First-principles data

Q: What does r2SCAN meta-GGA give for Y2Cu16Al in R3m?
A: The magnetic moment is 0.00 μB per formula unit.

Task: estimate the HSE06 hybrid DFT result for TlScO2 in R-3m.
Answer: magnetic moment 0.00 μB per formula unit

Q: What does r2SCAN meta-GGA give for CaPd3Se4 in Pm-3n?
A: The magnetic moment is 0.00 μB per formula unit.

Task: estimate the DFT (PBE) result for Ta3V2Ge3B in P6_3/mcm.
Answer: magnetic moment 0.00 μB per formula unit

Q: What does r2SCAN+D4 give for perovskite sodium manganese trifluoride (remark: in its own antiferromagnetic order)?
A: The magnetic moment is 0.00 μB per formula unit.

Q: What does r2SCAN meta-GGA give for Mn2NiAuSb2 in R3m?
A: The magnetic moment is 9.01 μB per formula unit.

Task: estimate the PBE+U result for SrV2Sb2O7 in R32.
Answer: magnetic moment 0.00 μB per formula unit

Q: What does r2SCAN+rVV10 give for Tl2Pb3NpSe6 in C2/m?
A: The magnetic moment is 0.00 μB per formula unit.

Task: estimate the r2SCAN meta-GGA result for tetragonal strontium titanate in I4/mcm.
Answer: magnetic moment 0.00 μB per formula unit

Q: What does r2SCAN+U give for Cu2Ta3NbO11 in P2_1?
A: The magnetic moment is 0.00 μB per formula unit.

Task: estimate the r2SCAN meta-GGA result for Co2CrTe4 in C2/m.
Answer: magnetic moment 4.32 μB per formula unit

Q: What does r2SCAN+rVV10 give for KUH2Br8 in P-1?
A: The magnetic moment is 0.00 μB per formula unit.

Task: estimate the r2SCAN meta-GGA result for Ti8PtSn2 in C2/m.
Answer: magnetic moment 0.00 μB per formula unit

Q: What does rev-vdW-DF2 give for SbTiO3 in P4mm (remark: not the ground state)?
A: The magnetic moment is 0.00 μB per formula unit.

Q: What does HSE06 hybrid DFT give for SnO2 in Pbcn?
A: The magnetic moment is 0.00 μB per formula unit.

Task: estimate the r2SCAN meta-GGA result for VCo4Ga3 in I4/mmm (remark: other calculations of this phase find no net moment).
Answer: magnetic moment 2.50 μB per formula unit

Task: estimate the r2SCAN meta-GGA result for CaFeIn3O4 in C2/m (remark: the magnetic order is undecided).
Answer: magnetic moment 2.62 μB per formula unit

Task: estimate the r2SCAN+rVV10 result for CsRb3Cr3VCl12 in R-3.
Answer: magnetic moment 9.0 μB per formula unit

Q: What does r2SCAN meta-GGA give for TcSi2 in P6_222?
A: The magnetic moment is 0.00 μB per formula unit.

Q: What does DFT (PBEsol) give for TiNiSi-type MnCoGe?
A: The magnetic moment is 3.60 μB per formula unit.

Task: estimate the r2SCAN+rVV10 result for Cs2NaInI6 in Fm-3m.
Answer: magnetic moment 0.00 μB per formula unit

Task: estimate the r2SCAN meta-GGA result for CuAlSi2P4 in Pmn21.
Answer: magnetic moment 0.00 μB per formula unit

Q: What does HSE06 hybrid DFT give for Co8Si3Ge in Pm (remark: doubtful: the cells may be in different spin or electronic states, so their differences needn't come from the stated change; another spin order may be lower)?
A: The magnetic moment is 8.46 μB per formula unit.

Task: estimate the r2SCAN meta-GGA result for BAsO4 in P-43n.
Answer: magnetic moment 0.00 μB per formula unit